DFT results

Q: What does DFT-r2SCAN give for trigonal NbMoSeTe₃ (#156)?
A: The average DOS within approximately ±0.2 eV of the Fermi level is 0.261 states/eV per atom, the spin polarization P close to the Fermi level is -44.32 % and the maximum atom-resolved spin moment is 0.581 μ_B.

Q: What does r²SCAN+rVV10 give for tetragonal AgAlGeTe₄ (#82)?
A: The mass-specific isochoric heat capacity at 298 K is 0.232 J/g·K.

Task: estimate the DFT-r2SCAN result for hexagonal LaCuAl (#189).
Answer: D(EF) 0.51 per eV per atom

Task: estimate the RPBE result for cubic magnesium silicide (#225).
Answer: ω_max(Γ) with LO-TO splitting 330 cm^-1 and ωLO(q → 0) 330 cm^-1
As measured, it has a zone-centre LO phonon of 350 cm⁻¹ (300 K, free-carrier Drude term subtracted, dispersive Fourier reflection spectroscopy).

Task: estimate the DFT-r2SCAN result for orthorhombic Sr₂AgSi₃ (#69).
Answer: elastic constant C11 162 GPa, elastic constant C12 23.0 GPa, elastic constant C13 36.4 GPa, elastic constant C22 95.4 GPa, elastic constant C23 21.7 GPa and elastic constant C33 164 GPa

Q: What does r²SCAN+U give for tetragonal LiLuCu₂F₈ (#97)?
A: The energy above the hull (EAH) is 31 meV per atom and the density ρ is 5.60 g cm⁻³.

Q: What does DFT-r2SCAN give for orthorhombic Y₂Co₂SiC (#71)?
A: The elastic constant C11 is 250 GPa, the elastic constant C12 is 113 GPa, the elastic constant C13 is 69.0 GPa, the elastic constant C22 is 287 GPa, the elastic constant C23 is 27.5 GPa and the elastic constant C33 is 200 GPa.

Task: estimate the DFT-r2SCAN result for tetragonal BaIrPtGa₂ (#129).
Answer: minimum iridium–gallium bond distance d_min 2.51 Å, minimum platinum–gallium bond distance d_min 2.57 Å and minimum barium–iridium bond distance d_min 3.36 Å

Task: estimate the DFT-r2SCAN result for monoclinic ScZr₆Zn₂ (#12).
Answer: E_f -0.10 eV per atom

Task: estimate the r²SCAN+rVV10 with HSE06 band edges result for In on Cd's site in defect chalcopyrite CdAl2Te4 (I-4).
Answer: emission bandwidth at 300 K for hole capture by a center of charge 0 0.33 eV

Q: What does DFT-HSE06 give for Se replacing Sb in half-Heusler ZrRhSb (remark: further charges may be stable)?
A: The (0/+) donor level above the valence band is 1.49 eV and the (0/+) donor level below the conduction band is 0.05 eV.

Task: estimate the r²SCAN+rVV10 with HSE06 band edges result for a tetragonal barium orthostannate (001)/orthorhombic potassium aurate (010) stack.
Answer: valence-band edge of Ba₂SnO₄ above that of KAuO₂ -0.43 eV and conduction-band edge of Ba₂SnO₄ above that of KAuO₂ 1.09 eV

Q: What does HSEsol give for Y replacing Ba (8-fold site) in monoclinic Ba₃Zn₂Sn₂ (#12) (1 of 12 replaced)?
A: The average DOS within approximately ±0.4 eV of the Fermi level is 0.497 states/eV per atom.

Q: What does DFT-HSE06 give for orthorhombic In₂CrSbO₈ (#65)?
A: The size of the largest magnetic moment inside any chromium atomic sphere is 1.05 μ_B and the size of the largest magnetic moment inside any oxygen atomic sphere is 0.12 μ_B.

Q: What does r²SCAN+rVV10 give for a sheet of Cr3CoTe8 (C2/m) (2 layers)?
A: The average DOS within approximately ±0.2 eV of the Fermi level is 0.463 states/eV per atom, the spin polarization P close to the Fermi level is 14.98 % and the maximum atom-resolved spin moment is 3.041 μ_B.

Q: What does optB88-vdW give for orthorhombic sulfuryl chloride (#43) (under an applied pressure of 4 GPa)?
A: The calculated smallest valence-to-conduction band gap at the same k-point is 3.553 eV.

Task: estimate the r²SCAN+rVV10 result for monoclinic HgGa₂Br₈ (#15).
Answer: energy above the hull (EAH) 0.0 meV per atom, cohesion energy 2.51 eV per atom, density ρ 4.74 g cm⁻³ and formation energy with SOC -0.812 eV per atom

Q: What does DFT-r2SCAN give for L12 ZrPt₃(100) surface (terminated by a half-occupied layer of Pt over ZrPt)?
A: The mean tensile surface stress (τ11 + τ22)/2 is 2.1 N/m.

Task: estimate the SCAN+rVV10 result for Sr2Ta3O8 (C2/m) (remark: doubtful: a missing or small moment may come from starting with too little spin, or none).
Answer: average DOS within approximately ±0.4 eV of the Fermi level 0.297 states/eV per atom

Task: estimate the r²SCAN+SOC result for trigonal Ag₂GeSTe₂ (#156).
Answer: average DOS within approximately ±0.2 eV of the Fermi level 0.590 states/eV per atom

Q: What does DFT-r2SCAN give for hexagonal Ca₂Ni₁₂P₇ (#174)?
A: The imaginary dielectric function ε2 (interband only) at 0.5 eV is 73, the imaginary dielectric function ε2 (interband only) at 0.75 eV is 47, the imaginary dielectric function ε2 (interband only) at 1 eV is 39, the imaginary dielectric function ε2 (interband only) at 1.25 eV is 28, the imaginary dielectric function ε2 (interband only) at 1.5 eV is 19 and the imaginary dielectric function ε2 (interband only) at 2 eV is 16.

Q: What does DFT-r2SCAN give for Ti7VN8 (Fm-3m) (at 600 K)?
A: The cubic force at classical thermal amplitudes (% of harmonic) is 18 and the percentage contribution of four-phonon processes to the scattering of heat-carrying phonons is 34.

Task: estimate the r²SCAN+rVV10 result for orthorhombic Ba₂CaSb₂ (#62) (temperature: 300).
Answer: phonon thermal conductivity κph in the direction where it is highest, from the Boltzmann equation with r2SCAN at 300 K 0.68 W/(m K), isotopically pure average lattice thermal conductivity at 300 K (r2SCAN, BTE) 0.53 W/(m K), τ_4ph⁻¹/τ_tot⁻¹ for heat-carrying modes (r2SCAN-BTE, T = 300 K) 14.0 %, MFP below which phonons contribute 50% of κ_lat at 300 K (r²SCAN, BTE) 7.1 nm, phononic thermal conductivity κph parallel to the crystallographic a axis at 300 K from the BTE at the r2SCAN level 0.38 W/(m K) and lattice contribution to the thermal conductivity along b at 300 K (Boltzmann transport, r2SCAN meta-GGA) 0.68 W/(m K)

Q: What does r²SCAN+SOC give for electron carriers in cubic Ba₂ScSbO₆ (#225)?
A: The thermoelectric power at 300 K and a carrier density of 1e+18 cm⁻³ is -518 μV/K, the thermoelectric power at 300 K and a carrier density of 1e+19 cm⁻³ is -322 μV/K, the thermoelectric power at 300 K and a carrier density of 1e+20 cm⁻³ is -142 μV/K and the thermoelectric power at 300 K and a carrier density of 1e+21 cm⁻³ is -38 μV/K.

Q: What does DFT-r2SCAN give for Ca2Mn2N3 (C2/m)?
A: The D(EF) is 0.13 per eV per atom.

Q: What does HSE06+SOC give for electrons in Sr4MgSi2N6 (Fddd)?
A: The thermoelectric power at 900 K and a carrier density of 1e+18 cm⁻³ is -523 μV/K, the thermoelectric power at 900 K and a carrier density of 1e+19 cm⁻³ is -328 μV/K, the thermoelectric power at 900 K and a carrier density of 1e+20 cm⁻³ is -159 μV/K and the thermoelectric power at 900 K and a carrier density of 1e+21 cm⁻³ is -75 μV/K.

Q: What does DFT-r2SCAN give for orthorhombic TiTaCo (#69)?
A: The average DOS within approximately ±0.4 eV of the Fermi level is 1.119 states/eV per atom.

Task: estimate the DFT-r2SCAN result for orthorhombic Ti₂InB₂ (#65).
Answer: Ti 3d partial density of states at the Fermi level per eV per Ti atom 0.78, In 5s partial density of states at the Fermi level per eV per In atom 0.008, In 5p partial density of states at the Fermi level per eV per In atom 0.16 and B 2p partial density of states at the Fermi level per eV per B atom 0.068

Q: What does r²SCAN with HSE06 band edges give for Pr on Ba's site in double perovskite Ba2MgWO6 (Fm-3m) (remark: further charges may be stable)?
A: The number of unpaired electrons outside 4f shells in charge state +1 is 0.00 and the number of unpaired electrons outside 4f shells in charge state 0 is 1.

Q: What does DFT-r2SCAN give for AgCuSe4 (P2/c)?
A: The 400–700 nm absorption cross section per volume of a sphere in water in the small-particle limit is 15 μm²/μm³ and the 700–1350 nm absorption cross section per volume of a sphere in water in the small-particle limit is 8.0 μm²/μm³.

Task: estimate the HSE06+SOC result for electrons in YGaO3 (P63/mmc).
Answer: thermoelectric power at 900 K and a carrier density of 1e+18 cm⁻³ -511 μV/K, thermoelectric power at 900 K and a carrier density of 1e+19 cm⁻³ -315 μV/K and thermoelectric power at 900 K and a carrier density of 1e+20 cm⁻³ -141 μV/K

Task: estimate the r²SCAN+rVV10 result for orthorhombic Ag₃BiTe₄ (#31).
Answer: average atomic basin volume of silver from Bader analysis 25.1 Å3, average atomic basin volume of bismuth from Bader analysis 32.8 Å3 and average atomic basin volume of tellurium from Bader analysis 39.5 Å3